Within r2SCAN, AlPd2Sc4Zn (R-3m) is found to have a Sc 3d orbital occupancy per atom of 1.9, a normalized first moment of the occupied Sc 3d projected density of states about EF of -1.99 eV, a Pd 4d orbital occupancy per atom of 9.2, a normalized first moment of the occupied Pd 4d projected density of states about EF of -3.59 eV, a Zn 3d orbital occupancy per atom of 9.9 and a normalized first moment of the occupied Zn 3d projected density of states about EF of -7.45 eV.
Within r2SCAN, Ba3YMg4 (P4/mmm) is found to have a Ba 5p orbital occupancy per atom of 6.0, a normalized first moment of the occupied Ba 5p projected density of states about EF of -14.19 eV, an Y 4d orbital occupancy per atom of 2.5 and a normalized first moment of the occupied Y 4d projected density of states about EF of -0.98 eV.
BeFePt2 (P4/mmm) was studied in r2SCAN, where its mass per unit volume equals 14.96 g/cm³, its energy relative to the most stable decomposition products equals -2 meV atom⁻¹, its cohesive energy per atom equals 5.53 eV atom⁻¹ and its N(EF) equals 0.34 per eV per atom.
Within r2SCAN+rVV10, AuCs3O2 (P21/c) is found to have an E_hull of 0.0 meV atom⁻¹, a cohesive energy per atom of 3.16 eV atom⁻¹, a mass per unit volume of 6.18 g/cm³ and a DFT+SOC formation energy of -1.183 eV atom⁻¹.
AlCd2LiTe4 (I-42m) was studied in r2SCAN, where its computed band gap Eg equals 2.07 eV.
Within r2SCAN, ordered Hf0.5Ti0.5Si (Pmn21) is found to have a mass per unit volume of 7.403 g/cm³, a mean NN distance of 2.521 angstrom, a unit cell dimension a of 3.701 angstrom, a b-axis lattice constant of 6.683 angstrom, a unit-cell parameter c of 5.125 angstrom and a mean distance d_avg of the 7 nearest atoms from the Hf site of 2.739 angstrom.
Within r2SCAN, Mo2O36Sc17TaTc (P1) is found to have a heat of formation of -3.45 eV atom⁻¹.
Within r2SCAN shifted to the HSE06 gap with spin–orbit coupling, ordered Cs1.5Na0.5MgPb (Pm) is found to have a computed absorption onset relative to the band gap of 0.42 eV, an E_onset (direct absorption, α = 10/μm) of 1.05 eV, a direct absorption coefficient at 589 nm of 57 per μm and an ideal solar cell efficiency for a 0.5 μm thick absorber with direct absorption only of 0.1 %.
Cs2GaI6Ti (Immm) was studied in r2SCAN+U+rVV10, where its computed band gap Eg equals 1.39 eV.
Nb2S7Sb2 (Imm2) was studied in r2SCAN+rVV10, where its shear modulus G equals 21.4 GPa, its E-modulus equals 49.9 GPa, its Poisson's ratio σ equals 0.17, its mass per unit volume equals 3.89 g/cm³, its bulk modulus (K) equals 14.0 GPa and its universal anisotropy index A^U equals 4.6.
Within r2SCAN, CuFO3P (P-1) is found to have a ratio of bulk to shear moduli (K/G) of 1.96, a longitudinal elastic wave velocity (vl) of 4.19 km s⁻¹, a shear wave velocity of 2.31 km s⁻¹, an average sound velocity of 2.57 km s⁻¹, a T_Debye of 324 K and a lower limit of lattice thermal conductivity of 0.87 W m-1 K-1.
Within r2SCAN with spin–orbit coupling, n-type conduction in ordered ZnGeAs1.5P0.5 (C2) (remark: The undoped crystal's own electrons and holes change the coefficient by 10 μV/K or more up to 10¹⁸ per cm³ at 900 K, and the second set's often at heavier doping and lower temperature too. Those values hang on the gap, and on giving electrons and holes the same relaxation time. r2SCAN usually makes a gap too narrow. HSE06 gives these bands a gap of 1.30 eV) is found to have a thermopower at 600 K for a doping level of 1e+18 cm⁻³ of -470 μV K⁻¹, a thermopower at 600 K for a doping level of 1e+19 cm⁻³ of -301 μV K⁻¹, a thermopower at 600 K for a doping level of 1e+20 cm⁻³ of -169 μV K⁻¹ and a thermopower at 600 K for a doping level of 1e+21 cm⁻³ of -76 μV K⁻¹.